CoIrAl<sub>2</sub> (Fm-3m) by r2SCAN → cell volume (16 atoms) 201.8 Å³, volume per atom 12.61 Å³